compound	symmetry	functional	density [g/cm³]	mean distance to the nearest neighbour [Å]	lattice constant a [Å]	lattice constant c [Å]	mean distance from the Pt site to its 14 nearest neighbours [Å]
MnPtHf	I4mm	DFT (PBEsol)	14.65	2.751	3.287	8.990	2.944